Computed values

When V2IrPd (Pmmn) is calculated with r²SCAN, the modulus of the palladium nuclear quadrupole coupling e²Qq/h is 39.9 MHz and the highest ν_NQR(Pd) is 11.5 MHz. When CaScPuO6 (P-31c) is calculated with r²SCAN+U, the modulus of the scandium nuclear quadrupole coupling e²Qq/h is 12.5 MHz, the highest ν_NQR(Sc) is 2.67 MHz, the V_zz at the O nucleus is 4.91 ×10²¹ V/m², the oxygen electric field gradient (EFG) asymmetry parameter is 0.22, the modulus of the oxygen nuclear quadrupole coupling e²Qq/h is 3.04 MHz and the highest ν_NQR(O) is 0.903 MHz. When Sr2NpTe4 (Pbam) is calculated with r²SCAN+rVV10, the modulus of the strontium nuclear quadrupole coupling e²Qq/h is 22.0 MHz and the highest ν_NQR(Sr) is 3.48 MHz. We ran r²SCAN+rVV10 on C11H14N2OS (P-1) and found that its modulus of the sulfur nuclear quadrupole coupling e²Qq/h is 34.0 MHz and its highest ν_NQR(S) is 18.5 MHz. When Ti4Sb2N (Pbam) is calculated with r²SCAN, the modulus of the nitrogen nuclear quadrupole coupling e²Qq/h is 1.04 MHz and the highest ν_NQR(N) is 0.864 MHz. When SrMg2Rh2B (P4/mmm) is calculated with r²SCAN, the modulus of the magnesium nuclear quadrupole coupling e²Qq/h is 7.60 MHz, the highest ν_NQR(Mg) is 2.28 MHz, the V_zz at the Rh nucleus is 5.73 ×10²¹ V/m², the rhodium electric field gradient (EFG) asymmetry parameter is 0.95, the V_zz at the B nucleus is 1.82 ×10²¹ V/m² and the boron electric field gradient (EFG) asymmetry parameter is 0.00. We ran r²SCAN on ScCrIr2Sb2 (Pmn21) and found that its modulus of the chromium nuclear quadrupole coupling e²Qq/h is 1.15 MHz and its highest ν_NQR(Cr) is 0.631 MHz. When HfTiPd (P4/nmm) is calculated with r²SCAN, the modulus of the titanium nuclear quadrupole coupling e²Qq/h is 11.5 MHz, the highest ν_NQR(Ti) is 2.47 MHz, the V_zz at the Pd nucleus is -6.78 ×10²¹ V/m², the palladium electric field gradient (EFG) asymmetry parameter is 0.00, the modulus of the palladium nuclear quadrupole coupling e²Qq/h is 108 MHz and the highest ν_NQR(Pd) is 32.5 MHz. We ran r²SCAN+U on Cs2InPu3O12 (C2/m) and found that its modulus of the indium nuclear quadrupole coupling e²Qq/h is 113 MHz and its highest ν_NQR(In) is 18.7 MHz. We ran r²SCAN on TaNiAl (Imma) and found that its modulus of the nickel nuclear quadrupole coupling e²Qq/h is 7.54 MHz, its highest ν_NQR(Ni) is 4.24 MHz, its V_zz at the Al nucleus is -0.57 ×10²¹ V/m², its aluminum electric field gradient (EFG) asymmetry parameter is 0.90, its modulus of the aluminum nuclear quadrupole coupling e²Qq/h is 2.00 MHz and its highest ν_NQR(Al) is 0.538 MHz. We ran r²SCAN on Ba2Sr(AsO4)2 (R-3m) and found that its modulus of the strontium nuclear quadrupole coupling e²Qq/h is 71.0 MHz, its highest ν_NQR(Sr) is 11.8 MHz, its V_zz at the As nucleus is -1.98 ×10²¹ V/m², its arsenic electric field gradient (EFG) asymmetry parameter is 0.00, its modulus of the arsenic nuclear quadrupole coupling e²Qq/h is 14.9 MHz and its highest ν_NQR(As) is 7.44 MHz. We ran r²SCAN on MgSc2Ta3N6 (C2/m) and found that its modulus of the scandium nuclear quadrupole coupling e²Qq/h is 2.86 MHz and its highest ν_NQR(Sc) is 0.606 MHz. We ran r²SCAN on Ta10Al6B (P-31m) and found that its modulus of the boron nuclear quadrupole coupling e²Qq/h is 0.233 MHz and its highest ν_NQR(B) is 0.116 MHz. When La2ScSb2 (P4/mbm) is calculated with r²SCAN+rVV10, the modulus of the scandium nuclear quadrupole coupling e²Qq/h is 0.420 MHz, the highest ν_NQR(Sc) is 0.090 MHz, the V_zz at the Sb nucleus is -4.44 ×10²¹ V/m², the antimony electric field gradient (EFG) asymmetry parameter is 0.51, the modulus of the antimony nuclear quadrupole coupling e²Qq/h is 58.3 MHz and the highest ν_NQR(Sb) is 16.7 MHz. When MgZnW2N4 (P-3m1) is calculated with r²SCAN, the modulus of the zinc nuclear quadrupole coupling e²Qq/h is 10.4 MHz, the highest ν_NQR(Zn) is 3.12 MHz, the V_zz at the W nucleus is -5.78 ×10²¹ V/m² and the tungsten electric field gradient (EFG) asymmetry parameter is 0.00. We ran r²SCAN+U on Eu2MnSi2O7 (P-421m) and found that its modulus of the manganese nuclear quadrupole coupling e²Qq/h is 26.7 MHz, its highest ν_NQR(Mn) is 8.01 MHz, its V_zz at the Si nucleus is 3.58 ×10²¹ V/m² and its silicon electric field gradient (EFG) asymmetry parameter is 0.84.